r²SCAN+rVV10 predicts that the rubidium barium neptunium sulfide Rb₂BaNp₂S₇ (No. 139) has an average net Bader charge per Rb atom of 0.84 e, an average net Bader charge per Ba atom of 1.57 e, an average net Bader charge per Np atom of 2.01 e and an average net Bader charge per S atom of -1.04 e.